Computed values

formula; symmetry; theory; result
Nb4CuAl; I422; SCAN+rVV10; "cell volume V 197.2 Å³; number of atoms in the cell 12; volume per atom 16.43 Å³"
CdIn2GeAs4; I-42m; PET-OMat-S+D3(BJ) (machine-learned potential); unit cell volume (Z = 2) 431.3 Å³
Sr4Ag; Fmmm; PBEsol; volume of the conventional unit cell (Z = 4) 834.2 Å³
TiAl2; Pmmn; MACE-MPA-0 (machine-learned potential); volume of the conventional unit cell (6 atoms) 98.37 Å³
Li2BrCl; P4/mmm; PET-MAD-S 1.6 (machine-learned potential); "volume of the unit cell 74.49 Å³; number of formula units Z 1"
MgZnO2; Cm; PBEsol; "unit cell volume 284.6 Å³; number of formula units Z 6; volume per atom 11.86 Å³"
Li2Ga2S3Te; C2; HSE06; "volume of the unit cell 354.7 Å³; number of atoms in the cell 16"
Y2MoC2; P42/mnm; r2SCAN; cell volume (20 atoms) 325.4 Å³
Pd5Si2F2; I4/mmm; r2SCAN; "unit cell volume 268.6 Å³; number of formula units Z 2"
Au; Fm-3m; PBE; volume of the unit cell (4 atoms) 71.67 Å³
MnFePd3Pt3; P2/m; MACE-MPA-0 (machine-learned potential); "volume of the unit cell 120.6 Å³; number of atoms in the cell 8; volume per atom 15.07 Å³"
LiRuPb2O6; I4/m; r2SCAN; "unit cell volume 240.3 Å³; number of atoms in the cell 20"